DFT results

Crystal & Symmetry & Theory & Total spin moment per formula unit [μB] \\
\hline
Li4Ge7O16 & R-3m, No. 166 & r2SCAN & 0.00 \\